DFT results

Within HSE06, the V_{Zn} defect in tetragonal ZnMgTe2 (space group P-4m2) (remark: further charges may be stable) is found to have a (2+/0) transition level above the valence band of 0.35 eV, a (2+/0) transition level below the conduction band of 2.20 eV, a (0/1-) acceptor level above the valence band of 0.83 eV, a (0/1-) acceptor level below the conduction band of 1.72 eV, a (1-/2-) double acceptor level above the valence band of 0.86 eV and a (1-/2-) double acceptor level below the conduction band of 1.69 eV.
Within r2SCAN, Ca2FePt3Ge4 (space group P-4m2) is found to have a formation energy of -0.70 eV/atom.
tetragonal GaZr4P (space group P4/mcc) was studied in r2SCAN, where its reflectance at 450 nm equals 52 %, its reflectance at 550 nm equals 53 %, its reflectance at 633 nm equals 54 % and its reflectance at 650 nm equals 55 %.
Within r2SCAN, NaRuO4 (space group I41/a) is found to have a formation energy of -1.17 eV/atom.
Within r2SCAN+rVV10 with HSE06 band edges, the BaSiO3(001) [P2_12_12_1]/Sn2S3(001) [Pnma] interface is found to have a valence band discontinuity ΔE_v (positive if higher in BaSiO3) of -2.21 eV and a conduction band discontinuity ΔE_c (positive if higher in BaSiO3) of 3.02 eV.
Within r2SCAN+SOC, rhombohedral Be17Nb2 (space group R-3m) (remark: The undoped crystal's own electrons and holes change the coefficient by 10 μV/K or more up to 10²¹ per cm³ at 300 K, up to 10²¹ at 600 K and up to 10²¹ at 900 K, and the second set's often at heavier doping and lower temperature too. Those values hang on the overlap, and on giving electrons and holes the same relaxation time) is found to have an a-axis Seebeck coefficient α_a (undoped, T = 300 K) of 5 μV/K, an a-axis Seebeck coefficient α_a (undoped, T = 600 K) of 10 μV/K, an a-axis Seebeck coefficient α_a (undoped, T = 900 K) of 14 μV/K, a thermopower S (undoped, c direction, 300 K) of 3 μV/K, a thermopower S (undoped, c direction, 600 K) of 5 μV/K and a thermopower S (undoped, c direction, 900 K) of 6 μV/K.
Within HSE06, cubic RhAu3 (space group Pm-3m) is found to have a min. optical phonon freq. at Γ (imag. as negative) of 97.32 cm^-1.
Within r2SCAN, a (01-12)-oriented surface of trigonal GaIn2Pd2 (space group P-3m1) is found to have a vacuum work function of 4.65 eV.
the interface of AlxGa1−xN (x = 0.1875) with In0.125Al0.8125Ga0.0625N (substrate: Al0.1875Ga0.8125N(0001)) was studied in HSE06+SOC (remark: this method failed a lab check: barrier for holes), where its valence band discontinuity ΔE_v (positive if higher in Al0.1875Ga0.8125N) equals 0.315 eV.
monoclinic MnHgNaCl6 (space group C2/c) was studied in HSE06, where its computed band gap equals 2.02 eV.
Within r2SCAN, WIr2 (space group Pnma) is found to have a distance between the nearest tungsten and iridium atoms of 2.69 Å.
AgInW2O8 (space group P2/c) was studied in r2SCAN, where its percent a-axis strain at 1% volumetric strain equals 0.35, its Δb/b (%) per 1% ΔV/V equals 0.45 and its axial strain ε_c (%) at a volume strain of 1% equals 0.20.
TiTeSe4 (space group P2/m) was studied in r2SCAN+rVV10, where its K_0 equals 34 GPa.
orthorhombic Al3V2Ti2 (space group Cmmm) was studied in r2SCAN, where its atomic volume equals 15.1 Å^3/atom.
Within r2SCAN, the neutral V_{Nb} defect (8-fold site) in tetragonal ZnWNb6 (space group I4/mmm) (32-atom cell) is found to have an electronic DOS in a window of about ±0.4 eV centered on the Fermi energy of 0.970 states/eV per atom.
Within r2SCAN, Mn5Si3 (space group Cmmm) is found to have a magnetization M of 0.00 μB per atom.
Within r2SCAN+rVV10 with HSE06 band edges, Li on Cd's site in CdAl4Sb4S (space group R3m) (in the growth that favours it most) is found to have a formation energy in the 0 charge state with the Fermi level at the valence band maximum of 1.28 eV and a formation energy in the -1 charge state with the Fermi level at the valence band maximum of 1.33 eV.
a HfS2/WSSe heterobilayer was studied in r2SCAN+rVV10 with HSE06 band edges, where its conduction band discontinuity ΔE_c (positive if higher in HfS2) equals -1.52 eV.
trigonal ScAgBaF6 (space group P-31c) was studied in r2SCAN, where its dE_g/dP equals -8.6 meV/GPa, its computed change in band gap per unit volumetric strain equals 0.40 eV, its computed volume deformation potential of the minimum direct band gap equals 0.40 eV and its hydrostatic bulk modulus equals 47.1 GPa.
Within PBEsol, Mg2SSe (space group I-42d) (-2% biaxial strain in the (001) plane) is found to have a min. optical phonon freq. at Γ (imag. as negative) of 80.44 cm^-1, a direction-averaged lattice contribution to the thermal conductivity at 300 K of 9.973 W/mK, a κ_L (⊥ c, 300 K) of 9.886 W/mK, a κ_L,c(300 K) of 10.15 W/mK and an isotropic average of the lattice thermal conductivity tensor at 300 K in the absence of isotopic disorder of 10.40 W/mK.
Within r2SCAN, trigonal ScYCF2 (space group P3m1) (remark: signs depend on the cell's orientation) is found to have a SHG tensor component d22 of 18.1 pm/V, a SHG tensor component d33 of 5.75 pm/V and a SHG tensor component d31 of -0.26 pm/V.
tetragonal AuPd3Yb2Si4 (space group P-4m2) was studied in r2SCAN, where its real permittivity ε′ at 633 nm equals -6.8 and its imaginary part of the dielectric constant at a wavelength of 633 nm equals 12.
Within r2SCAN+U, Bi3FeMo2O12 (space group C2/c) (remark: without LO-TO splitting) is found to have a highest Γ-point phonon frequency of 899 cm^-1.
orthorhombic Pd2PtCo (space group Pmmm) was studied in PBEsol, where its Poisson's ratio (Voigt–Reuss–Hill average) equals 0.330, its longitudinal acoustic velocity (polycrystalline average) equals 4.958 km/s, its v_t (polycrystal) equals 2.501 km/s and its θ_D from elastic constants equals 347.6 K.
tetragonal Zn2CuPt3 (space group P4/mmm) was studied in r2SCAN, where its V_zz at the Cu nucleus equals -0.46 ×10²¹ V/m², its η_Q(Cu) equals 0.00, its magnitude of e²qQ/h at the Cu site equals 2.43 MHz, its highest NQR transition frequency for Cu equals 1.22 MHz, its V_zz at the Zn nucleus equals -2.41 ×10²¹ V/m² and its η_Q(Zn) equals 0.00.
Within r2SCAN+rVV10 with HSE06 band edges, F-43m ZnSe(110) on Pnma NdRhO3(001) (remark: 4f levels left out) is found to have a valence band discontinuity ΔE_v (positive if higher in ZnSe) of -0.08 eV and a conduction band discontinuity ΔE_c (positive if higher in ZnSe) of -0.01 eV.
Within HSE06, a (201)-oriented surface of melilite-type ZnSr2Ge2OS6 (outermost layer S, subsurface S, from the bulk band edges) is found to have an E_vac − E_VBM of 7.12 eV.
The B_{Ge}-Sn_{Ge} complex in diamond-cubic Ge (space group Fd-3m) was studied in HSE06, where its total magnetic moment in charge state -1 equals 0 Bohr magnetons.
Within MACE-MPA-0 (machine-learned potential), tetragonal Co2FeScC (space group P4/mmm) is found to have a K_0 of 159 GPa.
cubic Cu3RhSc4 (space group Im-3m) was studied in r2SCAN, where its K_0 equals 108 GPa.
BaAl4S7 (space group Pmn21) was studied in r2SCAN, where its K_0 equals 35 GPa.
Within r2SCAN+rVV10, PbSe(110) [Fm-3m] with an InAs(110) [F-43m] overlayer, fit 3 is found to have a work of separation W_sep of 0.537 J/m^2, a shortest interfacial contact distance of 2.43 Å and an interface dipole Δ of 0.541 eV.